WFeSi [Cmcm]
functional: r2SCAN meta-GGA
theoretical density: 12.06 g/cm3
signed distance to the hull of all other phases (positive above): -54 meV per atom
atomization energy per atom: 6.03 eV per atom
density of states at the Fermi energy: 0.44 per eV per atom

orthorhombic CsHgNdSe$_3$ [Cmcm]
functional: r2SCAN meta-GGA
ΔH$_f$: -1.5 eV per atom